crystal & space group & method & refractive index at long wavelengths & electronic permittivity & refractive index at 589 nm & birefringence at long wavelengths & birefringence at 589 nm & onset of direct absorption at 1 per μm [eV] \\
\hline
HgCrPuO6 & P21/c & r2SCAN shifted to the HSE06 gap & 2.22 & 4.93 & 2.35 & 0.314 & 0.341 & 2.59 \\